DFT results

According to r2SCAN with HSE06 band edges, a substitutional Tb impurity at the Na site in ClF6Na3Sn2 [R-3c] (direct coordinates 0 0 0.18, Wyckoff symbol 12c) (remark: further charges may be stable) has a unpaired electrons outside 4f shells (charge +2) of 0.00, a unpaired electrons outside 4f shells (charge +1) of 1 and a unpaired electrons outside 4f shells (charge 0) of 0.00.
According to r2SCAN with HSE06 band edges, a substitutional Sm impurity at the Ca site in Ca4N4Ti [P-1] (2i site at (0.27, 0.52, 0.93)) has a unpaired electrons outside 4f shells (charge +1) of 0.00 and a unpaired electrons outside 4f shells (charge 0) of 1.
At the r2SCAN with HSE06 band edges level, a substitutional Gd impurity at the Sr site in apatite-type FO12Sr5V3 (6h position, fractional coordinates 0.01, 0.25, 0.25) (remark: further charges may be stable) shows a unpaired electrons outside 4f shells (charge +1) of 0.00 and a unpaired electrons outside 4f shells (charge 0) of 1.